First-principles data

compound; space group; method; result
LaBiSe; P4/nmm; r2SCAN+rVV10; "field gradient Vzz (La) -1.33 ×10²¹ V/m²; field gradient's asymmetry (La) 0.00; quadrupole coupling size (La) 6.62 MHz; highest NQR line (La) 1.42 MHz; field gradient Vzz (Bi) -92.0 ×10²¹ V/m²; field gradient's asymmetry (Bi) 0.00"
ScRh3Ge2; P63/mmc; r2SCAN meta-GGA; "field gradient Vzz (Sc) -1.33 ×10²¹ V/m²; field gradient's asymmetry (Sc) 0.00; quadrupole coupling size (Sc) 7.05 MHz; highest NQR line (Sc) 1.51 MHz; field gradient Vzz (Ge) 8.07 ×10²¹ V/m²; field gradient's asymmetry (Ge) 0.00"
La2CuAl; No. 44; r2SCAN meta-GGA; "field gradient Vzz (Cu) -1.72 ×10²¹ V/m²; field gradient's asymmetry (Cu) 0.45; quadrupole coupling size (Cu) 9.14 MHz; highest NQR line (Cu) 4.72 MHz; field gradient Vzz (Al) 1.37 ×10²¹ V/m²; field gradient's asymmetry (Al) 0.75"
LiAgCo2F8; No. 65; r2SCAN+U; "field gradient Vzz (Li) -0.084 ×10²¹ V/m²; field gradient's asymmetry (Li) 0.00; quadrupole coupling size (Li) 0.081 MHz; highest NQR line (Li) 0.041 MHz; field gradient Vzz (Ag) -6.44 ×10²¹ V/m²; field gradient's asymmetry (Ag) 0.55"
FeCuSb2; P-3m1; r2SCAN meta-GGA; "field gradient Vzz (Sb) 10.5 ×10²¹ V/m²; field gradient's asymmetry (Sb) 0.26; quadrupole coupling size (Sb) 138 MHz; highest NQR line (Sb) 40.9 MHz"
Ba3SrNb2O9; P63/m; r2SCAN meta-GGA; "field gradient Vzz (Sr) -5.26 ×10²¹ V/m²; field gradient's asymmetry (Sr) 0.00; quadrupole coupling size (Sr) 38.8 MHz; highest NQR line (Sr) 6.46 MHz; field gradient Vzz (Nb) 5.94 ×10²¹ V/m²; field gradient's asymmetry (Nb) 0.00"
BaCeCuTe3; No. 63; r2SCAN+rVV10; "field gradient Vzz (Ba) -3.38 ×10²¹ V/m²; field gradient's asymmetry (Ba) 0.60; quadrupole coupling size (Ba) 19.3 MHz; highest NQR line (Ba) 10.2 MHz; field gradient Vzz (Cu) -1.01 ×10²¹ V/m²; field gradient's asymmetry (Cu) 0.17"
Mg4GaSn3; No. 25; r2SCAN meta-GGA; "field gradient Vzz (Ga) -1.92 ×10²¹ V/m²; field gradient's asymmetry (Ga) 0.90; quadrupole coupling size (Ga) 7.96 MHz; highest NQR line (Ga) 4.49 MHz"
Mg2Rh3Al9; No. 15; r2SCAN meta-GGA; "field gradient Vzz (Mg) -0.28 ×10²¹ V/m²; field gradient's asymmetry (Mg) 0.78; quadrupole coupling size (Mg) 1.37 MHz; highest NQR line (Mg) 0.376 MHz"
CrFe2Rh5; No. 55; r2SCAN meta-GGA; "field gradient Vzz (Cr) 0.82 ×10²¹ V/m²; field gradient's asymmetry (Cr) 0.36; quadrupole coupling size (Cr) 2.98 MHz; highest NQR line (Cr) 1.52 MHz; field gradient Vzz (Fe) -0.97 ×10²¹ V/m²; field gradient's asymmetry (Fe) 0.43"
RhPdZn2; P4/mmm; r2SCAN meta-GGA; "field gradient Vzz (Rh) -1.64 ×10²¹ V/m²; field gradient's asymmetry (Rh) 0.00; field gradient Vzz (Pd) 2.50 ×10²¹ V/m²; field gradient's asymmetry (Pd) 0.00; quadrupole coupling size (Pd) 39.9 MHz; highest NQR line (Pd) 12.0 MHz"
Cs2VTeSe2; No. 12; r2SCAN+rVV10; "field gradient Vzz (V) 5.98 ×10²¹ V/m²; field gradient's asymmetry (V) 0.64; quadrupole coupling size (V) 7.52 MHz; highest NQR line (V) 1.54 MHz; field gradient Vzz (Te) -7.53 ×10²¹ V/m²; field gradient's asymmetry (Te) 0.32"
Ba2CuO2F2; No. 139; r2SCAN+U; "field gradient Vzz (F) 1.62 ×10²¹ V/m²; field gradient's asymmetry (F) 0.00"
Y4CSe3; I4/mmm; r2SCAN meta-GGA; "field gradient Vzz (C) -2.47 ×10²¹ V/m²; field gradient's asymmetry (C) 0.00"
Cs2KCmF6; No. 2; r2SCAN meta-GGA; "field gradient Vzz (Cs) -6.04 ×10²¹ V/m²; field gradient's asymmetry (Cs) 0.01; quadrupole coupling size (Cs) 0.501 MHz; highest NQR line (Cs) 0.107 MHz; field gradient Vzz (K) 0.21 ×10²¹ V/m²; field gradient's asymmetry (K) 0.25"
CuMoO3F2; No. 11; r2SCAN+U; "field gradient Vzz (Cu) -17.9 ×10²¹ V/m²; field gradient's asymmetry (Cu) 0.14; quadrupole coupling size (Cu) 95.3 MHz; highest NQR line (Cu) 47.8 MHz; field gradient Vzz (Mo) -6.88 ×10²¹ V/m²; field gradient's asymmetry (Mo) 0.74"
Ti4TaPd3; Pmmm; r2SCAN meta-GGA; "field gradient Vzz (Ta) 19.0 ×10²¹ V/m²; field gradient's asymmetry (Ta) 0.92; quadrupole coupling size (Ta) 1456 MHz; highest NQR line (Ta) 284 MHz"
Ti4AlC2Se; P-6m2; r2SCAN meta-GGA; "field gradient Vzz (Se) 6.69 ×10²¹ V/m²; field gradient's asymmetry (Se) 0.00"
C11H14N2O6S; P21; r2SCAN+rVV10; "field gradient Vzz (S) 3.62 ×10²¹ V/m²; field gradient's asymmetry (S) 0.42; quadrupole coupling size (S) 6.08 MHz; highest NQR line (S) 3.13 MHz"
RbY2InSe4; No. 187; r2SCAN+rVV10; "field gradient Vzz (Rb) -6.45 ×10²¹ V/m²; field gradient's asymmetry (Rb) 0.00; quadrupole coupling size (Rb) 20.8 MHz; highest NQR line (Rb) 10.4 MHz; field gradient Vzz (Y) 0.90 ×10²¹ V/m²; field gradient's asymmetry (Y) 0.00"
Ca2BiTaO6; No. 36; r2SCAN meta-GGA; "field gradient Vzz (Ca) -3.52 ×10²¹ V/m²; field gradient's asymmetry (Ca) 0.75; quadrupole coupling size (Ca) 3.47 MHz; highest NQR line (Ca) 0.699 MHz; field gradient Vzz (Bi) -25.5 ×10²¹ V/m²; field gradient's asymmetry (Bi) 0.39"
SrLaIn6; No. 123; r2SCAN meta-GGA; "field gradient Vzz (Sr) 0.19 ×10²¹ V/m²; field gradient's asymmetry (Sr) 0.00; quadrupole coupling size (Sr) 1.39 MHz; highest NQR line (Sr) 0.231 MHz; field gradient Vzz (La) -0.74 ×10²¹ V/m²; field gradient's asymmetry (La) 0.00"
Cs2Pt3Se4; No. 69; r2SCAN+rVV10; "field gradient Vzz (Cs) -5.44 ×10²¹ V/m²; field gradient's asymmetry (Cs) 0.53; quadrupole coupling size (Cs) 0.451 MHz; highest NQR line (Cs) 0.094 MHz; field gradient Vzz (Se) -5.65 ×10²¹ V/m²; field gradient's asymmetry (Se) 0.16"
BaCaMg2Sn2; P-3m1; r2SCAN meta-GGA; "field gradient Vzz (Sn) 0.86 ×10²¹ V/m²; field gradient's asymmetry (Sn) 0.00"